| Formula | Symmetry | Theory | Remark | Result |
|---|---|---|---|---|
| TiTe2(0001) deposited on Bi2Al4O9(010) | - | r2SCAN+rVV10 | this method failed a lab check: work of separation | work of separation 0.15 J/m² |
| Mg7Zn2 | P-3m1 | DFT-r2SCAN | - | bulk modulus 44 GPa |
| ZrNi4Zn8 | I4/mmm | DFT-r2SCAN | - | unscreened plasma energy of free electrons 3.94 eV; least unscreened plasma energy over polarisations 3.50 eV; lowest plasmon 13.71 eV; plasmonic quality −ε1/ε2 at 633 nm 0.19; sunlight absorbed by an opaque piece 36 %; daylight through a 10 nm film 26 % |
| Li2ZnSe2 | P3m1 | DFT-HSE06 | - | theoretical band gap 2.51 eV |